Calculated properties

compound & symmetry & theory & result \\
\hline
orthorhombic N1 Pt1 V3 & #47 & r²SCAN+SOC & cell volume 59.52 Å³; number of formula units Z 1 \\
MgCuS2 & P3m1 & PET-MAD-S 1.6 (machine-learned potential) & cell volume (Z = 1) 80.15 Å³ \\